First-principles data

amorphous Hf49Ta23Mg17Al11 oxide | r2SCAN+rVV10 (remark: a learned potential made the glass; this method failed its lab check; its conductivities tend to be low) | Allen-Feldman thermal conductivity at 300 K: 0.799 W/(m K) | thermal diffusivity at 300 K: 0.319 mm²/s